Computed values

| formula | symmetry | case | theory | remark | surface EA [eV] |
|---|---|---|---|---|---|
| β-Zr$_2$N$_2$S | - | (10$\bar{1}$2) surface plane, Zr termination above N, from the bulk band edges | DFT-r2SCAN | - | 2.57 |
| orthorhombic AlCuSeS | #24 | (011) surface plane, Cu termination above S, from the bulk band edges | DFT-r2SCAN | - | 3.53 |
| tetragonal Ti$_2$Sr$_3$O$_5$F$_4$ | #139 | (001) surface plane, half a layer of F termination above Sr, from the bulk band edges | DFT-r2SCAN | - | 5.16 |
| trigonal Cu$_2$CaF$_9$ | #150 | (01$\bar{1}$1) surface plane, F termination above 3 F, from the bulk band edges | DFT-HSE06 | The work function lies outside the usual range, so it may be wrong; The electron affinity lies outside the usual range, so it may be wrong | 8.70 |